Computed values

Within r2SCAN+U, tetragonal BaCu₂O₄ in I4₁/a is found to have a unit cell volume (28 atoms) of 372.7 Å³.

Within vdW-DF-cx, cubic CaMgIn₂ in Fm3̄m is found to have a conventional cell volume of 406.2 Å³ and a number of formula units Z of 4.

Sb2S3 in P21/c was studied in rVV10, where its volume of the conventional unit cell equals 531.8 Å³ and its number of formula units Z equals 4.

Within hybrid DFT (HSE06), CaLaMgTaO6 in Pc is found to have a unit cell volume (Z = 2) of 246.4 Å³.

Within r2SCAN+rVV10, triclinic C₄H₂O₃Cl₂ in P1̄ is found to have a unit cell volume of 567.2 Å³ and a number of atoms in the cell of 44.

triclinic VMoS₄F in P1 was studied in r2SCAN+rVV10, where its unit cell volume equals 736.7 Å³ and its number of atoms in the cell equals 42.

Within SevenNet-l3i5 (machine-learned potential), tetragonal Ga₂Te₅ in I4/m is found to have a conventional cell volume (Z = 2) of 464.4 Å³.

Cr2OTeCl2 in Pmm2 was studied in rev-vdW-DF2, where its unit-cell volume equals 134.0 Å³ and its number of formula units Z equals 1.

tetragonal SmZn₂Ge₂ in I4/mmm was studied in DFT (PBEsol), where its conventional cell volume equals 187.0 Å³, its number of atoms in the cell equals 10 and its volume per atom equals 18.70 Å³.

rhombohedral Ni₃Fe₂GeO₈ in R3m was studied in DFT (r2SCAN), where its unit cell volume (hexagonal axes, 42 atoms) equals 423.8 Å³.

Within DFT (r2SCAN), orthorhombic Zr₅Pd in Cmmm is found to have a cell volume V of 256.9 Å³ and a number of formula units Z of 2.

Within DFT (r2SCAN), rhombohedral AgNO₃ in R3̄c is found to have a cell volume (hexagonal axes) of 390.0 Å³, a number of atoms in the cell of 30 and a volume per atom of 13.00 Å³.